Computed values

compound, space group, functional, TASK-calculated energy separation between the lowest direct gap and the fundamental gap [eV]
CuCd2GaSe4, I-42m, TASK, 0.00
zinc-blende gallium antimonide, "F-43m, cubic", TASK, 0.00